Computed values

We ran r2SCAN+rVV10 on InSiAs in Imm2 and found that its unit cell volume is 301.2 Å³ and its number of atoms in the cell is 12.